Compound & Symmetry & Method & Cell volume [Å³] & Number of formula units Z \\
\hline
CsCl-type AuLi & No. 221 & DFT-r2SCAN & 29.61 & 1 \\